Task: estimate the DFT-PBEsol result for CdSnO$_{3}$ [Cm].
Answer: volume of the conventional unit cell 250.9 Å³ and number of atoms in the cell 20

Task: estimate the DFT-HSE06 result for RuRh3 [Cmmm].
Answer: volume of the conventional unit cell 107.2 Å³ and number of atoms in the cell 8

Q: What does DFT-r2SCAN give for NiB144O23 [P3m1]?
A: The volume of the conventional unit cell is 1231 Å³, the number of formula units Z is 1 and the volume per atom is 7.330 Å³.

Q: What does DFT (LDA) give for rock-salt CaTe [Fm$\bar{3}$m]?
A: The volume of the conventional unit cell (8 atoms) is 240.3 Å³.

Task: estimate the DFT-PBEsol result for Ag$_{2}$CdGeS$_{3}$Se [Cm].
Answer: volume of the conventional unit cell 368.7 Å³, number of formula units Z 2 and volume per atom 23.05 Å³

Q: What does DFT-r2SCAN give for Li$_{2}$Sr$_{3}$In [P$\bar{3}$m1]?
A: The volume of the conventional unit cell (Z = 2) is 428.3 Å³.

Q: What does DFT (LDA) give for RhSn$_{2}$ [I4/mcm]?
A: The volume of the conventional unit cell is 227.7 Å³, the number of formula units Z is 4 and the volume per atom is 18.98 Å³.

Task: estimate the DFT-PBEsol result for Zn$_{3}$TeN$_{4}$ [Pmn2$_{1}$].
Answer: volume of the conventional unit cell (Z = 2) 200.4 Å³

Task: estimate the r2SCAN+D4 result for YBr$_{3}$ [R$\bar{3}$].
Answer: volume of the conventional unit cell (hexagonal axes) 846.7 Å³ and number of atoms in the cell 24

Task: estimate the DFT-r2SCAN result for La2Ni2I [C2/m].
Answer: volume of the conventional unit cell (10 atoms) 264.7 Å³

Task: estimate the DFT-r2SCAN result for SiC [Cm].
Answer: volume of the conventional unit cell 126.5 Å³, number of formula units Z 6 and volume per atom 10.54 Å³

Task: estimate the DFT-r2SCAN result for D022 TaPt$_{3}$ [I4/mmm].
Answer: volume of the conventional unit cell 124.7 Å³ and number of atoms in the cell 8

Task: estimate the r2SCAN+D3(BJ)-ATM result for CdPt$_{5}$As [P4/mmm].
Answer: volume of the conventional unit cell 113.7 Å³ and number of formula units Z 1

Q: What does DFT-PBEsol give for Mg$_{5}$Pt$_{6}$Al [Immm]?
A: The volume of the conventional unit cell (24 atoms) is 362.4 Å³.

Q: What does HSE06+D3 give for HfW$_{2}$S$_{8}$ [P$\bar{3}$m1] (remark: doubtful: it relaxed to a cell whose proportions differ from the given one's by over 8%)?
A: The volume of the conventional unit cell (Z = 1) is 302.1 Å³.

Q: What does r2SCAN+D4 give for In$_{4}$Ga$_{2}$P$_{3}$Bi$_{3}$ [Pmm2]?
A: The volume of the conventional unit cell is 350.4 Å³ and the number of formula units Z is 1.